{"compound": "La2SeS2", "space_group": "Immm", "method": "r2SCAN+rVV10 shifted to the HSE06 gap", "n(0)": 2.29, "ion-clamped dielectric constant": 5.26, "real part of the complex refractive index at 589 nm": 2.44, "birefringence in the long-wavelength limit": 0.100, "birefringence Δn at 589 nm": 0.132, "Vd": 11}
{"compound": "Mg6Bi2PN", "space_group": "Fm-3m", "system": "holes", "method": "r2SCAN + SOC", "remark": "The undoped crystal's own electrons and holes change the coefficient by 10 μV/K or more up to 10¹⁸ per cm³ at 600 K and up to 10¹⁹ at 900 K, and the second set's often at heavier doping and lower temperature too. Those values hang on the gap, and on giving electrons and holes the same relaxation time. r2SCAN usually makes a gap too narrow. HSE06 gives these bands a gap of 0.61 eV", "900 K Seebeck coefficient when doped to 1e+18 carriers per cubic centimeter [uV/K]": 67, "900 K Seebeck coefficient when doped to 1e+19 carriers per cubic centimeter [uV/K]": 342, "900 K Seebeck coefficient when doped to 1e+20 carriers per cubic centimeter [uV/K]": 192, "900 K Seebeck coefficient when doped to 1e+21 carriers per cubic centimeter [uV/K]": 104}
{"compound": "SnP2O3Cl8", "space_group": "P-1", "method": "r2SCAN+rVV10", "density-of-states mass of conduction electrons [m_e]": 1.0, "300 K effective density of conduction-band states NC [per cm³]": 2.6e+19, "energy of the next conduction band above the lowest one [eV]": 0.36, "effective mass of a hole (m*h) [m_e]": 46, "effective hole mass for density of states calculations [m_e]": 14, "effective DOS Nv (T = 300 K) [per cm³]": 1.3e+21}
{"compound": "RbCu2TaTe4", "space_group": "Ama2", "method": "strained cells' levels (r2SCAN, without spin-orbit coupling)", "hole deformation potential [eV]": 1.0}
{"compound": "As2Se3 (010)/cubic BN (110) stack", "method": "r2SCAN+rVV10 with HSE06 band edges", "valence band offset Ev(As2Se3) − Ev(BN) [eV]": 2.00, "conduction band offset Ec(As2Se3) − Ec(BN) [eV]": -1.83}
{"compound": "α-quartz germanium dioxide", "system": "interstitial palladium (Pd_i) diffusion, q = +2", "method": "DFT-r2SCAN", "remark": "this method missed its lab check", "Em along [0 0 1] [eV]": 0.90}
{"compound": "V2Mg2CuO8", "space_group": "P21/c", "system": "T/K = 300", "method": "DFT-r2SCAN", "lattice thermal conductivity κL of an individual 100 nm crystallite along the a axis [W/m-K]": 4.2, "b-axis lattice thermal conductivity of a single 100 nm grain [W/m-K]": 4.4, "intragranular κ_lat along the c axis (grain size 100 nm) [W/m-K]": 4.1}
{"compound": "PbMnInCl5", "space_group": "C2/c", "method": "r2SCAN+U+rVV10", "magnetic moment [Bohr magnetons per atom]": 0.0}
{"compound": "zircon-type LuVO4", "space_group": "I41/amd", "system": "at 300 K", "method": "DFT-r2SCAN", "lattice contribution to the thermal conductivity [W/m-K]": 6.9, "lattice thermal conductivity κ_pure of isotopically pure material [W/m-K]": 6.9, "lattice thermal conductivity κL for 100 nm grains [W/m-K]": 4.9, "phonon thermal diffusivity Dph [mm²/s]": 2.9, "CV [MJ/(m³ K)]": 2.41, "heat-capacity-weighted mean anharmonic linewidth relative to frequency (%)": 2.3, "experimental value": "thermal conductivity 9.77 W/(m K) (zircon type, along c)"}
{"compound": "Zn2Be2TeSe3", "space_group": "Pm", "system": "under biaxial strain of -2% in the (100) plane", "method": "DFT-HSE06", "computed electronic band gap [eV]": 2.2}
{"compound": "BaGaAlS4", "space_group": "P4/nbm", "method": "r2SCAN+rVV10", "E_f [eV atom⁻¹]": -1.6}
{"compound": "PdNiGe", "space_group": "P4/nmm", "method": "DFT-r2SCAN", "√⟨u²⟩ per Cartesian component for Ni at 298 K [angstrom]": 0.074, "√⟨u²⟩ per Cartesian component for Pd at 298 K [angstrom]": 0.085, "√⟨u²⟩ per Cartesian component for Ge at 298 K [angstrom]": 0.074}